First-principles data

- SrAu5Zn2 [Immm, #71]: DFT (r2SCAN) colour CIELAB (L*) 90, colour CIELAB (a*) -4, colour CIELAB (b*) 9, colour CIELAB (C*) 9
- Mg2YBiO6 [R3, #146]: DFT (PBEsol) (remark: doubtful) hole mass (harmonic mean over directions) 3.308 m_e
- SrLa2O4 [Cmcm, #63]: DFT (r2SCAN) bulk modulus 100 GPa
- CH10AlFN2O6P2 [Cmcm, #63], O antisite on the F site: r²SCAN+rVV10 with HSE06 band edges (remark: further charges may be stable) zero phonon line (electron capture at charge 0) 4.64 eV, relaxation energy (electron capture at charge 0) 1.66 eV, mean phonon energy (electron capture at charge 0) 85 meV, lower bound on the Huang Rhys factor (electron capture at charge 0) 19.5, classical barrier to nonradiative capture (electron capture at charge 0) 1.34 eV, emission peak if radiative (electron capture at charge 0) 2.98 eV